First-principles data

## silver scandium indium oxide Ag<sub>2</sub>ScInO<sub>4</sub> in P-3m1, substitutional F on the O site, 2d position (1/3, 2/3, 0.08), host decomposition products as chemical reservoirs
r²SCAN with HSE06 band edges results
energy of formation for net charge +1 with the electron chemical potential at the VBM: -0.19 eV
energy of formation for net charge 0 with the electron chemical potential at the VBM: 1.94 eV

## hafnium iron germanide HfFe<sub>4</sub>Ge<sub>2</sub> in P4<sub>2</sub>/mnm
r2SCAN results
volumetric mass density: 9.30 g/cm3
ΔE vs. competing phases: 97 meV atom⁻¹
cohesive energy of the solid: 4.87 eV/atom
N(E<sub>F</sub>): 0.62 per eV per atom

## pyrochlore bismuth pyrotitanate, holes
HSE06 + spin-orbit coupling results
Seebeck coefficient at 300 K and a carrier concentration of 1e+18 cm⁻³: 824 μV K⁻¹
Seebeck coefficient at 300 K and a carrier concentration of 1e+19 cm⁻³: 626 μV K⁻¹
Seebeck coefficient at 300 K and a carrier concentration of 1e+20 cm⁻³: 427 μV K⁻¹
Seebeck coefficient at 300 K and a carrier concentration of 1e+21 cm⁻³: 230 μV K⁻¹

## sodium cerium samarium sulfide Na<sub>3</sub>Ce<sub>2</sub>SmS<sub>6</sub> in C2/m
r2SCAN results
hole mass along the a-axis: 32 m₀
effective hole mass parallel to b: 32 m₀

## NaLi<sub>2</sub>LaBi<sub>2</sub> intermetallic in P-3m1
PBEsol results
remark: doubtful: the gap is so narrow that the bands may be inverted
effective mass of electrons: 0.36 m₀

## gamma-TeO2 in P212121, (011) surface, ending in Te over 2 O
r2SCAN results
γ<sub>surf</sub>: 0.35 J m-2

## yttrium bismuth oxide Y<sub>2</sub>BiO<sub>2</sub> in I4/mmm, substitutional Hf on the Y site, 1/10 substitution
PBEsol results
DOS near E<sub>F</sub> (about ±0.4 eV): 0.131 states/eV per atom

## Bi<sub>2</sub>Se<sub>2</sub>S in R-3m
r²SCAN+rVV10 results
shear modulus: 20.9 GPa
elastic modulus: 52.1 GPa
transverse contraction ratio: 0.25
volumetric mass density: 7.20 g/cm3
bulk modulus (K): 30.6 GPa
elastic anisotropy (universal index): 1.7

## TiGe<sub>3</sub>O<sub>8</sub> in P2/m
PBEsol results
lowest q = 0 optical phonon frequency ν<sub>opt</sub> (minus sign if imaginary): 95.16 cm^-1
lattice thermal conductivity (κ<sub>xx</sub> + κ<sub>yy</sub> + κ<sub>zz</sub>)/3 at 300 K: 20.74 W/(m K)
directionally averaged lattice thermal conductivity at 300 K without isotope scattering: 21.26 W/(m K)

## Ga<sub>2</sub>AlP<sub>2</sub>As in P3m1, (0001) biaxial strain, ε = +2.4%
HSE06 results
computed band gap: 1.85 eV

## ordered Zr<sub>0.5</sub>Ti<sub>0.5</sub>Al in P4/mmm
r2SCAN results
atomic volume: 17.8 Å^3/atom

## Ag<sub>2</sub>VO(P<sub>2</sub>O<sub>7</sub>) in P2<sub>1</sub>/c
r²SCAN+U results
elastic tensor component C<sub>46</sub>: 1.2 GPa

## MgNb<sub>2</sub>Rh<sub>3</sub> intermetallic in P4/mmm
HISS results
lowest q = 0 optical phonon frequency ν<sub>opt</sub> (minus sign if imaginary): 85.45 cm^-1

## MgAg<sub>5</sub> intermetallic in Amm2
r2SCAN results
real permittivity ε′ at 633 nm: -21
imaginary part of the dielectric constant at a wavelength of 633 nm: 5.1

## C<sub>16</sub>H<sub>32</sub>N<sub>8</sub>O<sub>4</sub>PtS<sub>4</sub> in P-1
r²SCAN+rVV10 results
effective mass of electrons: 14.00 m₀

## lanthanum orthoantimonate in P2<sub>1</sub>/c, substitutional N on the O site, Wyckoff 4e, x = 0.26, y = 0.56, z = 0.47
r²SCAN with HSE06 band edges results
ZPL position for electron capture by a center of charge 0: 2.88 eV
E<sub>rel</sub> (e⁻ capture at q = 0): 1.21 eV
average phonon energy ⟨ħω⟩ for electron trapping at a defect of charge 0: 53 meV
lower bound on the Huang–Rhys factor S for electron capture in charge state 0: 22.7
classical electron capture barrier for charge state 0: 0.57 eV
photoluminescence peak energy for radiative recombination of a conduction-band electron with the defect in charge state 0: 1.67 eV